DFT results

Compound & Symmetry & System & Method & Remark & Result & lab value \\
\hline
PtAsS$_{4}$ & C2/m & - & r2SCAN+rVV10 & - & calculated electronic band gap of a single layer 0.00 eV & - \\
Ag$_{3}$Cr(NH$_{3}$)$_{6}$(CN)$_{6}$·2H$_{2}$O & P$\bar{1}$ & - & r2SCAN+rVV10 & - & vibrational contribution to the free energy at 50 K 199 meV/atom; vibrational contribution to the free energy at 100 K 197 meV/atom; vibrational contribution to the free energy at 200 K 188 meV/atom; vibrational contribution to the free energy at 298 K 173 meV/atom; vibrational contribution to the free energy at 600 K 103 meV/atom; vibrational contribution to the free energy at 1000 K -31 meV/atom & - \\
Mg5MnRh6 & Cmmm & - & r2SCAN & - & B$_{0}$ 135 GPa & - \\
Rb$_{2}$HCl & R$\bar{3}$m & - & HSE06 & - & calculated E$_{g}$ (direct) 4.91 eV; calculated band gap with SOC 4.52 eV & - \\
ThSi2-type barium digermanide & I4$_{1}$/amd & - & r2SCAN & - & calculated energy gap 0.00 eV & BaGe2 (orthorhombic, Pnma): band gap 1.0 eV \\
BaGd$_{2}$Si$_{3}$O$_{10}$ & P2$_{1}$/m & - & r2SCAN & - & net spin moment 0.00 Bohr magnetons per atom & - \\
NiPSe3 & R-3 & - & r2SCAN & - & average spin moment per Ni atom including induced moments 1.85 μ_B & - \\
MAX-phase Ti$_{2}$AlN (0001)/4H SiC (10$\bar{1}$0) contact & - & - & r2SCAN+rVV10 with HSE06 band edges & this method failed a lab check: a barrier's change between two metals on one substrate & φ$_{Bn}$ 1.37 eV; φ$_{Bp}$ 1.77 eV & - \\
magnesium chloride diammoniate & Imma & - & r2SCAN+rVV10 & - & B$_{0}$ 25 GPa & - \\
MnPtO$_{4}$ & P2$_{1}$/c & - & r2SCAN+U & - & volume per atom 10.0 Å³ per atom & - \\
h-boron nitride & P6$_{3}$/mmc & Mg–B defect pair (Mg$_{\mathrm{B}}$–B$_{\mathrm{N}}$) & PBE0 & B_N–Mg_B(-3) has rearranged away from the named sites; B_N–Mg_B(-3) may not be converged & complex binding energy for B$_{\mathrm{N}}^{2-}$ + Mg$_{\mathrm{B}}^{-}$ -> (B$_{\mathrm{N}}$-Mg$_{\mathrm{B}}$)$^{3-}$ (positive = bound) 0.10 eV & - \\
AgHg2BSe4 & I-4 & electrons & HSE06 + SOC & - & max. power factor/τ (Seebeck magnitude ≥ 100 μV/K, T = 900 K) 5.9 ×10¹⁰ W/(m K² s) & - \\
Ta$_{6}$Mo$_{5}$Ga & Immm & - & r2SCAN & - & spectral position of the reflectivity minimum 410 nm; reflectivity at the dip wavelength 52 % & - \\
Fm-3m KBr(100) on F-43m AgI(100) & - & - & r2SCAN+rVV10 & - & work of separation 0.239 J/m²; shortest interfacial contact distance 2.82 Å; interfacial dipole -1.31 eV & - \\
LiSr$_{3}$SbO$_{6}$ & R$\bar{3}$c & - & r2SCAN & - & magnitude of the Sr quadrupole coupling constant 32.3 MHz; highest nuclear quadrupole resonance frequency of strontium 5.17 MHz; electric field gradient V$_{zz}$ at Sb -0.49 ×10²¹ V/m²; electric field gradient asymmetry η at the antimony nucleus 0.00; magnitude of the Sb quadrupole coupling constant 6.42 MHz; highest nuclear quadrupole resonance frequency of antimony 1.93 MHz & - \\
SrCa$_{2}$Zn$_{2}$ & Cmmm & - & r2SCAN & - & calculated energy gap 0.00 eV & - \\
scheelite-type silver perrhenate & - & p-type carriers & r2SCAN + SOC & The holes are so heavy that they may hop rather than move in bands, which the calculation assumes & thermoelectric power at 900 K and a carrier density of 1e+18 cm⁻³ 871 uV/K; thermoelectric power at 900 K and a carrier density of 1e+19 cm⁻³ 673 uV/K; thermoelectric power at 900 K and a carrier density of 1e+20 cm⁻³ 474 uV/K; thermoelectric power at 900 K and a carrier density of 1e+21 cm⁻³ 276 uV/K & - \\
CaPbP$_{2}$ & I$\bar{4}$2d & - & PBEsol & doubtful: it relaxed to a cell whose proportions differ from the given one's by over 8% & orientationally averaged effective hole mass (harmonic average) 0.357 mₑ & - \\
FeRhPd2Pt2 & Pmc21 & - & r2SCAN & - & worst-axis resistivity scaling figure of merit ρ$_{0}$ × λ 15.3 ×10⁻¹⁶ Ω m²; spin polarization of the current 35 % & - \\
KNaMg$_{2}$P$_{2}$ & P4mm & - & r2SCAN shifted to the HSE06 gap & - & calculated onset–gap separation (E$_{onset}$ − E$_{gap}$) 0.04 eV; threshold energy for direct absorption of 10 per micrometer 3.33 eV; α at 589 nm (direct transitions only) 0.00 per μm; photovoltaic efficiency limit of a 0.5 μm film from direct optical transitions 17.1 % & - \\
wurtz-kesterite Ag$_{2}$CdSnS$_{4}$ & - & N atom occupying a S lattice site, 2a (0.86, 0.18, 0.5) & DD-RSH-CAM & - & (−/0) level relative to the valence band maximum 1.13 eV; (−/0) level's depth below the conduction band minimum 0.94 eV & - \\
Sn$_{3}$Si$_{4}$Ge$_{7}$ & R3m & R3m site ordering, fraction of unlike pairs = 14% & BLYP & doubtful: it includes the strain energy of another functional's geometry & formation enthalpy 0.12 eV per atom & - \\
Ag$_{3}$VSe$_{4}$ & P$\bar{4}$3m & - & r2SCAN+rVV10 & - & B$_{0}$ 24 GPa & - \\
NiRhAl2 & P4/mmm & - & r2SCAN & - & volume per atom 12.5 Å³ per atom & - \\